[r2SCAN+rVV10] Fm-3m HoTe(100) on Fm-3m SrS(100): shortest nearest-neighbor distance across the interface = 2.84 Å, interface dipole = 1.45 eV
[PET-OMAD-S (machine-learned potential)] SrPdCuZn [R3m] (remark: without LO-TO splitting): highest-frequency Γ mode without LO–TO splitting = 219 1/cm
[r2SCAN shifted to the HSE06 gap] Cu6ZrWS8 [F-43m]: 589 nm absorption coefficient due to k-conserving transitions = 0.00 per μm, ideal solar cell efficiency for a 0.5 μm thick absorber with direct absorption only = 10.6 %
[DFT-r2SCAN] Sc2MgHf [P4/mmm]: free-carrier plasma frequency = 2.95 eV, RMS Fermi velocity = 3.05 ×10⁵ m/s, product of resistivity and mean free path = 18.4 ×10⁻¹⁶ Ω m², ħω_p,min = 1.56 eV, largest principal value of ω_p = 3.44 eV, ρλ product along the best axis = 13.3 ×10⁻¹⁶ Ω m²
[HSE06+D3(BJ)] γ′-gallium monoselenide: calculated minimum vertical band gap = 1.728 eV; vs measured: GaSe (mixed γ-ε): smallest direct gap 2.13 eV (single crystal, 1.5 K, at zone centre, mixed γ-ε stacking, exciton series fit)
[r2SCAN+rVV10 with HSE06 band edges] tetragonal SnO2 (100) on a tetragonal Na2HgO2 (001) substrate: valence band offset E_v(SnO2) − E_v(Na2HgO2) = -2.59 eV, conduction band offset E_c(SnO2) − E_c(Na2HgO2) = -2.52 eV
[DFT-r2SCAN] strontium molybdate(VI) [P2_1/c]: optical permittivity ε_opt = 3.23, ionic permittivity = 5.84, optical index n = 1.80, birefringence = 0.061, reflectivity below the band gap = 0.081, α_el = 9.50 Å³ per formula unit; vs measured: SrMoO4 (I41/a): refractive index 1.91 (at 589 nm)
[DFT-HSE06] SrCuInS3 [P2_1/m], sulfur vacancy (V_S), 2e site (0.78, 0.25, 0.47): charge-state transition level (2+/0) referenced to the VBM = 0.57 eV, charge-state transition level (2+/0) under the CBM = 1.09 eV
[r2SCAN+rVV10] film of hexagonal Ru (10-10) on rhombohedral RbHoS2 (10-14), coincidence cell 2: shortest nearest-neighbor distance across the interface = 2.35 Å, interface dipole = 1.89 eV
[DFT-r2SCAN] ordered Hf0.75Ti0.25C [Cmmm]: shear modulus = 191 GPa, elastic modulus = 456 GPa, Poisson ratio = 0.19, volumetric mass density = 11 g/cm^3, B = 246 GPa, universal anisotropy index A^U = 0.00
[DFT-r2SCAN] ordered Hf0.5Zr0.5Ga [I-4m2]: stiffness matrix element C11 = 212 GPa, stiffness matrix element C12 = 93.0 GPa, stiffness matrix element C13 = 65.7 GPa, stiffness matrix element C33 = 283 GPa, stiffness matrix element C44 = 70.9 GPa, stiffness matrix element C66 = 142 GPa
[DFT-HSE06] Ge2MoO6 [C2/c]: calculated energy band gap = 1.78 eV
[DFT-r2SCAN] Sr6Au2S [Pnnm]: cell volume per atom = 40.5 Å³/atom
[PET-MAD-S 1.6 (machine-learned potential)] Ca2HFBr2 [P-4m2] (remark: doubtful: it relaxed to a cell whose proportions differ from the given one's by over 8%): lowest ω_opt(Γ) (< 0 if imaginary) = 80.61 1/cm
[DFT-r2SCAN] Sr2CdO2Cl2 [C2/m]: formation energy relative to the convex hull = 25 meV atom⁻¹, crystal binding energy relative to isolated atoms = 4.29 eV/atom, volumetric mass density = 4.27 g/cm^3
[r2SCAN+rVV10 with HSE06 band edges] P-4m2 HgCdTe2(001) [zincblende (100)] on P-4m2 InGaSb2(100) [zincblende (110)]: valence band offset E_v(HgCdTe2) − E_v(InGaSb2) = -0.604 eV, conduction band offset E_c(HgCdTe2) − E_c(InGaSb2) = -0.284 eV
[DFT-r2SCAN] Tl3Tm2ScS6 [C2/m] (remark: 4f levels left out): formation energy relative to the convex hull = 4 meV atom⁻¹, volumetric mass density = 6.66 g/cm^3, ΔH_f (incl. SOC) = -1.650 eV/atom
[r2SCAN on a learned potential's paths] hexagonal zirconium(II) oxide [P-62m], oxygen vacancy hopping, path: the easiest: diffusion barrier = 3.26 eV
[DFT-r2SCAN] La2Mn2Si2C [C2/m]: average QTAIM atomic volume of La = 21.8 Å^3, average QTAIM atomic volume of Mn = 13.5 Å^3, average QTAIM atomic volume of Si = 23.9 Å^3, average QTAIM atomic volume of C = 14.7 Å^3
[DFT (LDA)] ZnIn2GeN4 [I-42m]: formation enthalpy = -0.44 eV/atom
[DFT-r2SCAN] ScZrCSe [P-6m2]: optical absorption per unit volume of a small spherical particle in water between 400 and 700 nm = 14 μm²/μm³, optical absorption per unit volume of a small spherical particle in water between 700 and 1350 nm = 4.7 μm²/μm³
[DFT-HSE06] zircon-type hafnium(IV) silicate, complex of phosphorus at the silicon position and lanthanum at the hafnium position (P_Si–La_Hf): binding energy of the complex (> 0 is attractive) for La_Hf^{0} + P_Si^{+} ⇌ (La_Hf-P_Si)^{+} = 0.09 eV, binding energy of the complex (> 0 is attractive) for La_Hf^{-} + P_Si^{+} ⇌ (La_Hf-P_Si)^{0} = 0.52 eV, binding energy of the complex (> 0 is attractive) for La_Hf^{-} + P_Si^{-} ⇌ (La_Hf-P_Si)^{2-} = 0.12 eV
[DFT-r2SCAN] MgIr2Al2 [P4/mbm]: lightness (L*) = 80, CIE 1976 a* coordinate = -1, CIE b* = 4, C*_ab = 4
[r2SCAN+rVV10] PbBi4Te7 [P-3m1]: magnetic moment per atom = 0.00 μB per atom